CrTi$_2$F$_9$ (P-3m1) was studied in r2SCAN meta-GGA, where its conventional cell volume (Z = 1) equals 175.3 Å³.

Within PET-MAD-S 1.6 (machine-learned potential), AgInTe$_2$ (silver indium telluride) (R3m) is found to have a conventional cell volume (hexagonal axes) of 409.6 Å³ and a number of formula units Z of 3.

YZrFe$_4$ (F-43m) was studied in r2SCAN meta-GGA, where its conventional cell volume equals 378.0 Å³ and its number of atoms in the cell equals 24.

Within SCAN+rVV10, PbSn2Se2Te (P3m1) is found to have a conventional cell volume of 177.9 Å³, a number of formula units Z of 1 and a volume per atom of 29.64 Å³.

Fe$_3$Co (R-3m) was studied in MACE-MPA-0 (machine-learned potential), where its conventional cell volume (hexagonal axes) equals 141.1 Å³ and its number of atoms in the cell equals 12.

Within r2SCAN meta-GGA, MgCdO$_2$ (Pmmn) is found to have a conventional cell volume of 90.45 Å³ and a number of atoms in the cell of 8.

LaZnSbO (P4/nmm) was studied in r2SCAN meta-GGA, where its conventional cell volume (Z = 2) equals 172.3 Å³ and its volume per atom equals 21.54 Å³.

Mg$_{15}$Sb (P-6m2) was studied in r2SCAN meta-GGA, where its conventional cell volume equals 361.8 Å³ and its number of formula units Z equals 1.

Within PET-MAD-S 1.6 (machine-learned potential), ScGaAlN$_3$ (I4mm) is found to have a conventional cell volume of 116.7 Å³ and a number of formula units Z of 2.

RbAlF$_4$ (rubidium tetrafluoroaluminate) (P4/mmm) was studied in DFT (PBE), where its conventional cell volume (Z = 1) equals 88.94 Å³.

Ba24Sc23AlO60 (Pm) was studied in r2SCAN meta-GGA, where its conventional cell volume equals 1679 Å³ and its number of formula units Z equals 1.

K4Ca4As3P (I4mm) was studied in r2SCAN meta-GGA, where its conventional cell volume (24 atoms) equals 790.0 Å³ and its volume per atom equals 32.92 Å³.

AlB2N3 (Fmm2) was studied in DFT-LDA, where its conventional cell volume (Z = 4) equals 251.9 Å³.

W$_3$MoS$_8$ (P-6m2) was studied in SevenNet-0+D3(BJ) (machine-learned potential), where its conventional cell volume equals 207.1 Å³ and its number of formula units Z equals 1.

L12 TaRh$_3$ was studied in HSE06 hybrid DFT, where its conventional cell volume (4 atoms) equals 56.80 Å³.

LiAlTe$_2$ (lithium aluminum telluride) (R3m) was studied in rev-vdW-DF2, where its conventional cell volume (hexagonal axes) equals 360.5 Å³ and its number of formula units Z equals 3.